Simulation summary

Crystal, Space group, System, Method, Remark, Result, measured
rhombohedral Ba2PdZn6Al, "R-3m, rhombohedral", -, DFT-r2SCAN, -, field gradient Vzz (Ba) -7.72 ×10²¹ V/m²; field gradient's asymmetry (Ba) 0.00; quadrupole coupling size (Ba) 44.0 MHz; highest NQR line (Ba) 22.0 MHz; field gradient Vzz (Pd) 2.33 ×10²¹ V/m²; field gradient's asymmetry (Pd) 0.00, -
trigonal Ge3SeTe2, "P3m1, trigonal", -, DFT-r2SCAN, -, lattice constant a 4.101 Å; lattice constant c 10.93 Å, -
orthorhombic TiNi2, "Cmcm, orthorhombic", uniaxial strain ε = -1% along [010], DFT-r2SCAN, -, lowest optical phonon at the zone centre (negative if imaginary) 120.8 cm⁻¹, -
Hf3CrAl3Ge2, P-62m, -, DFT-r2SCAN, -, field gradient Vzz (Hf) 10.3 ×10²¹ V/m²; field gradient's asymmetry (Hf) 0.62; quadrupole coupling size (Hf) 837 MHz; highest NQR line (Hf) 172 MHz; field gradient Vzz (Cr) 0.88 ×10²¹ V/m²; field gradient's asymmetry (Cr) 0.00, -
orthorhombic CrCoIr2, "Pmm2, orthorhombic", -, DFT-r2SCAN, -, states at the Fermi level 0.73 per eV per atom, -
tetragonal CrNi12Si3, "P4/mmm, tetragonal", -, DFT-r2SCAN, -, plasma frequency 1.91 eV; rms Fermi velocity 1.56 ×10⁵ m/s; resistivity times mean free path 24.0 ×10⁻¹⁶ Ω m²; lowest plasma frequency 1.46 eV; highest plasma frequency 2.10 eV; resistivity times mean free path along best axis 20.2 ×10⁻¹⁶ Ω m², -
rhombohedral Na3Tl2I5, "R-3m, rhombohedral", -, r²SCAN + SOC, -, valence spin splitting 0.00 meV; valence spin splitting coefficient α 0.00 eV Å; conduction spin splitting 0.00 meV; conduction spin splitting coefficient α 0.00 eV Å, -
BaPdInZn2, I4mm, -, DFT-HSE06, -, lowest optical phonon at the zone centre (negative if imaginary) 27.47 cm⁻¹, -
orthorhombic Ta2Nb3W3, "Immm, orthorhombic", -, DFT-r2SCAN, -, elastic constant (C44) 84.2 GPa; elastic constant (C55) 68.0 GPa; elastic constant (C66) 42.2 GPa, -
hexagonal magnesium nitride, "P6_3/mmc, hexagonal", -, DFT-PBEsol, -, theoretical smallest direct gap 1.334 eV, "Mg3N2 (anti-bixbyite, Ia-3): band gap = 2.8 eV"
monoclinic Ba8Pt4Ag, "Cm, monoclinic", -, DFT-r2SCAN, -, "electrons per atom (filled shells, Ba 5p) 6.0; band centre from the Fermi level (filled shells, Ba 5p) -14.16 eV; electrons per atom (filled shells, Pt 5d) 9.5; band centre from the Fermi level (filled shells, Pt 5d) -2.92 eV; electrons per atom (filled shells, Ag 4d) 9.9; band centre from the Fermi level (filled shells, Ag 4d) -4.52 eV", -
cubic HoIr, "Pm-3m, cubic", -, BEEF-vdW, -, formation energy -0.9 eV/atom, "formation enthalpy = -0.836 eV/atom (298 K, high temperature calorimetry)"
tetragonal CaZrNbIr2, "I-4m2, tetragonal", -, DFT-r2SCAN, -, absorption of a small sphere in water (400 to 700 nm) 14 μm²/μm³; absorption of a small sphere in water (700 to 1350 nm) 7.2 μm²/μm³, -
tetragonal BaAl4, "I4/mmm, tetragonal", -, DFT-r2SCAN, -, phonon-limited resistivity at 300 K 24 μΩ cm, -
ScZr4TiSi4, P4/m, -, DFT-r2SCAN, -, site moments (Sc) 0.21 μB; site moments (Zr) 0.09 μB, -
hexagonal Mg2CoSn, "P6_3/mmc, hexagonal", -, DFT-PBEsol, -, lowest optical phonon at the zone centre (negative if imaginary) 82.38 cm⁻¹, -
monoclinic palladium diselenide, "C2/c, monoclinic", -, DFT-r2SCAN, -, nearest neighbours (Se–Se) 2.46 Å; nearest neighbours (Pd–Se) 2.48 Å, -
trigonal lutetium fluoride, "P-3m1, trigonal", -, DFT-r2SCAN, -, energy above hull 65 meV/atom; cohesive energy 6.07 eV/atom; density 6.97 g/cm³, LuF3 (Pnma): density = 8.33 g/cm³
trigonal MgRu2O6, "P321, trigonal", calculated at 300 K, DFT-r2SCAN, -, frequency below which heat is carried in 100 nm grains (50%) 111 cm-1; frequency below which heat is carried in 100 nm grains (90%) 234 cm-1, -
P63/mmc Lu(10-10) on R-3c IrF3(01-12), -, -, r²SCAN+rVV10, this method failed a lab check: work of separation, work of separation 7.70 J/m², -
triclinic strontium cobalt tungstate(01-2), "P-1, triclinic", terminated by O over O, r²SCAN+U, -, moment within spheres of topmost atoms (Co) 2.46 μB, -
rhombohedral ZnW2O5, "R3m, rhombohedral", -, DFT-r2SCAN, the magnetic order is undecided, net magnetic moment 0.0 μB/atom, -
Fm-3m ScS(100) on Pm-3m LaPd3(100), -, -, r²SCAN+rVV10, -, work of separation 2.17 J/m²; shortest distance across 2.49 Å; contact potential -2.18 eV, -
Rh5Zn4Ge, P4/mmm, -, DFT-r2SCAN, -, mean Bader charge (Rh) -0.48 e; mean Bader charge (Zn) 0.47 e; mean Bader charge (Ge) 0.55 e, -
monoclinic BGGS, "C2/c, monoclinic", -, r²SCAN+rVV10 shifted to the HSE06 gap, -, refractive index at long wavelengths 2.24; electronic permittivity 5.01; refractive index at 589 nm 2.34; birefringence at long wavelengths 0.074; birefringence at 589 nm 0.078; Abbe number 17, -
monoclinic Mg3In2Sn4, "C2/m, monoclinic", -, DFT-r2SCAN, -, states at Fermi level with spin-orbit coupling 0.42 per eV per atom, -
Nb on top of 3C-SiC(110), -, -, r²SCAN with HSE06 band edges, this method failed its lab check, electron barrier 0.47 eV; hole barrier 1.75 eV, -
InAlSb2, I-42d, -, r²SCAN and r²SCAN+rVV10, signs depend on the cell's orientation, electrons' part of the Pockels coefficient (r63) -3.98 pm/V; electrons' part of the Pockels coefficient (r41) -4.06 pm/V, -
orthorhombic CaPdGa2, "Cmcm, orthorhombic", -, DFT-r2SCAN, -, absorption of a small sphere in water (400 to 700 nm) 20 μm²/μm³; absorption of a small sphere in water (700 to 1350 nm) 6.0 μm²/μm³, -
trigonal Cd4TeS3, "P3m1, trigonal", -, G0W0@r²SCAN (with r²SCAN's spin-orbit coupling added), -, theoretical least direct gap by G0W0 with spin-orbit coupling 0.77 eV; theoretical excess of the least direct gap over the band gap by G0W0 with spin-orbit coupling 0.00 eV, -
hexagonal CaPd2Ga3, "P6/mmm, hexagonal", -, DFT-r2SCAN, -, plasma frequency 5.74 eV; rms Fermi velocity 6.92 ×10⁵ m/s; resistivity times mean free path 11.5 ×10⁻¹⁶ Ω m²; lowest plasma frequency 5.67 eV; highest plasma frequency 5.86 eV; resistivity times mean free path along best axis 11.2 ×10⁻¹⁶ Ω m², -
P2_1/m Bi2In4S9(100)/Pm-3m LaAlO3(110) interface, -, -, r²SCAN+rVV10, -, work of separation 0.47 J/m²; shortest distance across 2.38 Å; interface dipole 1.40 eV, -